Calculated properties

Ti3Sb [Pm-3m, No. 221], (111) slab, 11.8 Å thin film; PBEsol+DMFT; coefficient of the T-linear term in the electronic heat capacity 17.540 mJ/(mol K²)
KBa4F10 [I4/m, No. 87]; DFT-r2SCAN; energy above the ground-state hull 57 meV/atom; cohesive energy 4.89 eV per atom; density of states at the Fermi level 1.19 per eV per atom; bare Sommerfeld coefficient 42.1 mJ/(mol K²); density 4.35 g/cc
SrAg8Te6 [R-3]; r2SCAN+rVV10; energy above the ground-state hull 70 meV/atom; cohesive energy 3.09 eV per atom; density of states at the Fermi level 0.59 per eV per atom; bare Sommerfeld coefficient 20.8 mJ/(mol K²); density 7.15 g/cc; formation energy with SOC -0.268 eV per atom
Rb5SiO4(OH) [C2/m, No. 12]; DFT-r2SCAN; heat capacity at 50 K and constant volume 95 J/(mol K); heat capacity at 100 K and constant volume 161 J/(mol K); heat capacity at 200 K and constant volume 216 J/(mol K); heat capacity at 298 K and constant volume 244 J/(mol K); heat capacity at 600 K and constant volume 275 J/(mol K); heat capacity at 1000 K and constant volume 286 J/(mol K)
BaPbTeO6 [P312, No. 149]; r2SCAN, harmonic, at constant volume; constant-volume heat capacity at 298 K (r2SCAN, harmonic approximation) 174.6 J/(mol K)
zircon-type ZrSiO4; a learned potential, quasi-harmonic to first order, at constant pressure, on a structure that the potential relaxed and DFT didn't; constant-pressure heat capacity at 300 K from a machine-learning potential 98.4 J/(mol K); vs experimental value: heat capacity 98.8 J/(mol K) (zircon, 298 K)
MgAg2ZnGa [P3m1, No. 156]; DFT-r2SCAN; energy above the ground-state hull 69 meV/atom; cohesive energy 2.40 eV per atom; density of states at the Fermi level 0.25 per eV per atom; bare Sommerfeld coefficient 2.90 mJ/(mol K²); density 6.80 g/cc
LaMg4Al2 [Cmmm]; DFT-r2SCAN; energy above the ground-state hull 24 meV/atom; cohesive energy 2.77 eV per atom; density of states at the Fermi level 0.43 per eV per atom; bare Sommerfeld coefficient 7.07 mJ/(mol K²); density 2.90 g/cc